Calculated properties

* TiW2 in Fd-3m, hafnium replacing titanium (HfTi), 1 in 8: SCAN mean density of states in a window of roughly ±0.4 eV centred on EF 0.505 states/eV per atom
* Hf6NO in P-3, +2% biaxial strain in the (0001) plane, other dimensions held: HSE mean density of states in a window of roughly ±0.4 eV centred on EF 0.368 states/eV per atom
* BaLaTi2O6 in P4/mmm: r²SCAN+D3(BJ) mean density of states in a window of roughly ±0.4 eV centred on EF 0.268 states/eV per atom
* Zr4Ni5Au3Sn4 in P-43m: vdW-DF2 (remark: doubtful) mean density of states in a window of roughly ±0.4 eV centred on EF 0.483 states/eV per atom
* ScAg4Sn in F-43m: r²SCAN mean density of states in a window of roughly ±0.4 eV centred on EF 0.673 states/eV per atom
* SrAu2In in P6_3/mmc, neutral hydrogen at an interstitial site (H(i)), 32-atom cell: GGA-PBEsol mean density of states in a window of roughly ±0.4 eV centred on EF 0.433 states/eV per atom
* epsilon-Co in P4_132, -4.5% biaxial strain in the (110) plane, other dimensions held: r²SCAN mean density of states in a window of roughly ±0.4 eV centred on EF 0.833 states/eV per atom, degree of spin polarisation around EF -69.54 %, maximum local spin moment 1.895 μ_B, strain energy 79.05 meV/atom, average of the two in-plane principal stresses (tension taken as positive) -28.78 GPa [measured: unstrained Co (phase not stated): ordered moment 1.71 μB (for Co, net of 3d and 4s parts, neutron diffraction)]
* NbRh2Zn in I4/mmm, neutral rhodium antisite on the niobium site (RhNb), 32-atom cell: r²SCAN+SOC mean density of states in a window of roughly ±0.4 eV centred on EF 0.414 states/eV per atom
* Zr5VC6 in C2/m: DFT-LDA mean density of states in a window of roughly ±0.4 eV centred on EF 0.293 states/eV per atom
* Ti2Pt9Ge in P4/mmm, Ni substituting for Pt (site 1 of 4), 1 in 18: r²SCAN mean density of states in a window of roughly ±0.4 eV centred on EF 0.519 states/eV per atom
* Nb4Pd8TlInGa2 in Fmmm: BEEF-vdW mean density of states in a window of roughly ±0.4 eV centred on EF 0.669 states/eV per atom
* Sr3Pd4Sb4 in Immm, neutral Pd vacancy (3-fold site), 33-atom cell: r²SCAN mean density of states in a window of roughly ±0.4 eV centred on EF 0.455 states/eV per atom
* Ru3PtAl4 in R-3m, neutral aluminum antisite on the ruthenium site (AlRu) (8-fold site), 32-atom cell: MGGAC mean density of states in a window of roughly ±0.4 eV centred on EF 0.181 states/eV per atom
* Ba3In2As4 in C2/m, lead replacing indium (PbIn), 1 in 6: GGA-PBEsol mean density of states in a window of roughly ±0.4 eV centred on EF 0.245 states/eV per atom
* Pt5NiCu6 in Immm: GGA-PBEsol mean density of states in a window of roughly ±0.4 eV centred on EF 1.187 states/eV per atom, Voigt–Reuss–Hill shear modulus 65.13 GPa, Hill-averaged Young's modulus 177.9 GPa, isotropic Poisson ratio (VRH) 0.366, polycrystalline longitudinal elastic wave velocity vl 4.506 km/s, transverse wave speed cT in a polycrystalline solid 2.072 km/s
* ZrPdSb in Pnma: GGA-PBEsol mean density of states in a window of roughly ±0.4 eV centred on EF 0.501 states/eV per atom